Computed values

Q: What does DFT-r2SCAN give for LuZn12 (I4/mmm, no. 139)?
A: The imaginary dielectric function ε2 (interband only) at 3 eV is 19 and the imaginary dielectric function ε2 (interband only) at 5 eV is 4.3.

Task: estimate the DFT-r2SCAN result for Mg5Ir4Sn (C2/m).
Answer: ρλ along the worst axis 20.6 ×10⁻¹⁶ Ω m²

Q: What does DFT-r2SCAN give for Ru7B3 (P6_3mc, no. 186)?
A: The formation enthalpy is -0.1 eV per atom.

Task: estimate the DFT-r2SCAN result for Ba2Ag3ZnIn4 (P-4m2, no. 115).
Answer: volume per atom 27 Å³/atom

Task: estimate the DFT-r2SCAN result for Mg4Zn3Sn (P4/mmm).
Answer: Fermi-level density of states g(EF) in the presence of SOC 0.34 per eV per atom

Q: What does DFT-r2SCAN give for Y6Cu5Al (Cmmm)?
A: The imaginary dielectric function ε2 (interband only) at 3 eV is 8.5 and the imaginary dielectric function ε2 (interband only) at 5 eV is 7.9.

Q: What does PBEsol+SOC give for BaSi2 (P6/mmm) (+1% uniaxial strain along [11-20])?
A: The density of electronic states g(E) within roughly 0.2 eV on either side of the Fermi level is 0.599 states/eV per atom and the ⟨vF⟩ is 5.595 10⁵ m/s.

Task: estimate the r2SCAN+rVV10 result for Tl3YSc2Te6 (C2/m, no. 12).
Answer: mean Bader atomic volume of thallium 31.3 Å^3, mean Bader atomic volume of yttrium 16.4 Å^3, mean Bader atomic volume of scandium 12.1 Å^3 and mean Bader atomic volume of tellurium 41.8 Å^3

Q: What does DFT-r2SCAN give for Cs3Bi2F9 (P321, no. 150)?
A: The computed min. direct gap is 5.18 eV and the computed energy gap including spin-orbit interaction is 3.91 eV.

Task: estimate the r2SCAN+rVV10 shifted to the HSE06 gap result for Na3GdBr6 (P2_1/c, no. 14).
Answer: direct absorption edge (α = 1 μm⁻¹) 5.41 eV, computed onset energy in excess of the band gap Eg 0.13 eV, direct absorption edge (α = 10 μm⁻¹) 6.49 eV, 589 nm absorption coefficient due to k-conserving transitions 0.00 per μm and ideal solar conversion efficiency of a 0.5 micron thick PV cell without phonon-assisted absorption 0.0 %

Task: estimate the evGW@r2SCAN result for Ba4BiI5 (Immm, no. 71) (shear strain of +3.38% between the [010] and [001] directions).
Answer: computed band gap Eg 2.8 eV

Task: estimate the r2SCAN with HSE06 band edges result for C at the N position in Y4N2S3 (Pnnm, no. 58).
Answer: unpaired-spin count for q = +3 0.00, unpaired-spin count for q = +2 1, unpaired-spin count for q = +1 0.00 and unpaired-spin count for q = -1 0.00

Q: What does DFT-r2SCAN give for Mn6CoIr (Cmmm, no. 65)?
A: The log-log slope of magnetic moment versus volume is 0.95.

Task: estimate the r2SCAN with HSE06 band edges result for N on O's site in akimotoite (MgSiO3) (R-3) (in the growth that favours it most).
Answer: defect formation energy of the +3 charge state for EF at the valence band edge -1.20 eV, defect formation energy of the +1 charge state for EF at the valence band edge 1.12 eV, defect formation energy of the 0 charge state for EF at the valence band edge 2.62 eV and defect formation energy of the -1 charge state for EF at the valence band edge 5.94 eV

Task: estimate the r2SCAN+U result for V3O5F3 (Cc).
Answer: ⟨q_Bader⟩(V) 2.31 e, ⟨q_Bader⟩(O) -0.96 e and ⟨q_Bader⟩(F) -0.70 e

Q: What does r2SCAN shifted to the HSE06 gap give for BWO (Cmc2_1, no. 36)?
A: The direct absorption edge (α = 1 μm⁻¹) is 4.36 eV, the computed onset energy in excess of the band gap Eg is 0.77 eV, the direct absorption edge (α = 10 μm⁻¹) is 4.80 eV, the 589 nm absorption coefficient due to k-conserving transitions is 0.00 per μm and the ideal solar conversion efficiency of a 0.5 micron thick PV cell without phonon-assisted absorption is 0.1 %.

Q: What does DFT-r2SCAN give for ScTiIrGa (P4mm, no. 99)?
A: The formation enthalpy is -0.8 eV per atom.

Task: estimate the DFT-r2SCAN result for Sc3Sn (P6_3/mmc, no. 194).
Answer: Sc magnetic moment 0.57 μ_B and Sn magnetic moment -0.10 μ_B

Q: What does r2SCAN+rVV10 give for Fe(110)/HfC(110)?
A: The interfacial spacing d is 1.90 Å.

Q: What does DFT-r2SCAN give for Ca3Ag2Al7 (R-3m, no. 166)?
A: The ε1 at 633 nm is -6.1 and the imaginary part of the dielectric function at 633 nm is 22.

Q: What does DFT-r2SCAN give for O3-sodium titanium disulfide (R-3m, no. 166)?
A: The net magnetic moment μ is 0.0 Bohr magnetons per atom.

Q: What does r2SCAN+U give for AlTiW2O8 (P-1, no. 2)?
A: The mean Bader atomic volume of aluminum is 3.3 Å^3, the mean Bader atomic volume of titanium is 6.9 Å^3, the mean Bader atomic volume of tungsten is 10.2 Å^3 and the mean Bader atomic volume of oxygen is 11.9 Å^3.

Q: What does DFT-r2SCAN give for BaAcF5 (C2/c, no. 15)?
A: The volume per atom is 17 Å³/atom.

Q: What does r2SCAN with HSE06 band edges give for Co at the Zr position in lead zirconate titanate 50/50 (P4mm, no. 99) (remark: further charges may be stable)?
A: The unpaired-spin count for q = +1 is 2, the unpaired-spin count for q = -1 is 4, the unpaired-spin count for q = -2 is 3 and the unpaired-spin count for q = -3 is 2.